{"compound": "tetragonal CaZrNb2O8", "space_group": "I-4m2", "method": "PBEsol", "volume of the unit cell [Å³]": 328.5, "number of formula units Z": 2, "volume per atom [Å³]": 13.69}
{"compound": "Sn3GeSe4", "space_group": "P4/mmm", "method": "PBEsol", "cell volume V (8 atoms) [Å³]": 200.2}
{"compound": "beta-VTeO4", "method": "r2SCANh", "conventional cell volume [Å³]": 323.5, "number of atoms in the cell": 24}
{"compound": "orthorhombic SrCoO2", "space_group": "Cmmm", "method": "r2SCAN", "unit cell volume (16 atoms) [Å³]": 210.6}
{"compound": "CdHg2Zn2S5", "space_group": "R3m", "method": "r2SCAN", "cell volume V (hexagonal axes, 30 atoms) [Å³]": 695.8}
{"compound": "trigonal RbLiSiH6", "space_group": "P312", "method": "r2SCAN", "cell volume (Z = 1) [Å³]": 113.8}
{"compound": "LaAl2C2", "space_group": "P-3m1", "method": "r2SCAN", "cell volume [Å³]": 69.89, "number of formula units Z": 1}
{"compound": "orthorhombic In3PAs2", "space_group": "Imm2", "method": "GFN1-xTB (tight binding)", "volume of the unit cell (12 atoms) [Å³]": 330.2}
{"compound": "monoclinic LaBe2H7", "space_group": "Cm", "method": "r2SCAN", "unit cell volume (Z = 2) [Å³]": 173.6}
{"compound": "tetragonal Cs2TlVSe4", "space_group": "I-42m", "method": "MACE-MPA-0 (machine-learned potential)", "volume of the unit cell [Å³]": 591.8, "number of formula units Z": 2}
{"compound": "rhombohedral Mn2CrGaO6", "space_group": "R3", "method": "PBEsol", "volume of the unit cell (hexagonal axes, 30 atoms) [Å³]": 291.3}
{"compound": "ZrGe2O6", "space_group": "P-31m", "method": "r2SCAN", "unit cell volume (9 atoms) [Å³]": 94.05, "volume per atom [Å³]": 10.45}
{"compound": "orthorhombic FeMo4CoAl6", "space_group": "Amm2", "method": "PET-OMat-S (machine-learned potential)", "unit cell volume [Å³]": 349.9, "number of formula units Z": 2}
{"compound": "D022 Ni3Al", "method": "HSE03", "unit cell volume [Å³]": 88.23, "number of formula units Z": 2}
{"compound": "trigonal LiYSe2", "space_group": "P-3m1", "method": "r2SCAN", "unit cell volume (4 atoms) [Å³]": 93.29}
{"compound": "monoclinic BeMnPaO5", "space_group": "C2/c", "method": "r2SCAN+U", "unit cell volume [Å³]": 353.0, "number of formula units Z": 4}